{"formula": "C14 Laves phase TaCo2", "case": "T/K = 300", "xc": "DFT-r2SCAN", "remark": "metallic, and in good metals electrons carry most of the heat; the lattice part leaves out scattering by electrons, so may be too high", "lattice thermal conductivity [W/m-K]": 8.1, "lattice thermal conductivity without isotope scattering [W/m-K]": 8.1, "lattice thermal conductivity at a crystallite size of 100 nm [W/m-K]": 5.6, "phonon thermal diffusivity Dph [mm²/s]": 2.7, "volumetric heat capacity at constant volume [MJ/(m³ K)]": 3.03, "heat-capacity-weighted phonon–phonon linewidth in per cent of frequency": 0.87}